Task: estimate the MACE-MPA-0 (machine-learned potential) result for CaH₆IrK (space group #216).
Answer: volume 12.1 Å³ per atom

Q: What does PET-OMat-S (machine-learned potential) give for ordered Pt₂CuIn₀.₅Ga₀.₅ (space group #139)?
A: The volume is 15.1 Å³ per atom.

Q: What does optPBE-vdW give for CuIn₃Zr₄ (space group #123)?
A: The volume is 21.1 Å³ per atom.

Task: estimate the PET-MAD-S 1.6 (machine-learned potential) result for Ba₄PoTe₃ (space group #221).
Answer: volume 44.2 Å³ per atom

Task: estimate the MACE-MPA-0 (machine-learned potential) result for Pt₇VZn (space group #44).
Answer: volume 15.1 Å³ per atom

Q: What does HSE06 hybrid DFT give for BaCdLa₂ (space group #99)?
A: The volume is 39.7 Å³ per atom.

Q: What does r2SCAN meta-GGA give for Ni₄P₄Ti₅ (space group #87)?
A: The volume is 12.7 Å³ per atom.

Q: What does SevenNet-0 (machine-learned potential) give for Cu₂HgPbS₄ (space group #121) (pressure: 1 GPa)?
A: The volume is 22.5 Å³ per atom.